DFT results

At the BEEF-vdW level, Cs2TaBr6 (Fm-3m, No. 225) shows a unit cell volume (Z = 4) of 1408 Å³. At the r2SCAN level, K2Au (I4/mcm, No. 140) shows a unit cell volume (12 atoms) of 485.5 Å³. According to optB88-vdW, PtCoO2 (R-3m, No. 166) has a unit cell volume (hexagonal axes, 12 atoms) of 126.0 Å³. According to MACE-MPA-0 (machine-learned potential), NiCu9 (P-6m2, No. 187) has a unit cell volume (10 atoms) of 119.0 Å³ and a volume per atom of 11.90 Å³. According to r²SCAN+D3(BJ), HgB2C8As8 (P-3m1, No. 164) has a unit cell volume of 493.3 Å³ and a number of formula units Z of 1. At the r2SCAN level, K2SnSi3O9 (R3, No. 146) shows a unit cell volume (hexagonal axes, 90 atoms) of 1328 Å³. According to r2SCAN, K2SrZn2O4 (C2/m) has a unit cell volume of 303.3 Å³ and a number of atoms in the cell of 18. According to PBEsol, LaPd2Sn2 (C2/m) has a unit cell volume of 225.0 Å³, a number of atoms in the cell of 10 and a volume per atom of 22.50 Å³. According to r²SCAN+rVV10, RbCu3P (P4/nmm, No. 129) has a unit cell volume (10 atoms) of 225.1 Å³. According to LAK, LiMgP (Fddd, No. 70) has a unit cell volume (48 atoms) of 867.8 Å³. At the HSE06 level, MgSc2Ag (Fm-3m, No. 225) shows a unit cell volume (16 atoms) of 343.4 Å³ and a volume per atom of 21.46 Å³. At the MS-PBEl level, Co2WAl (P4/mmm) shows a unit cell volume of 48.02 Å³ and a number of atoms in the cell of 4.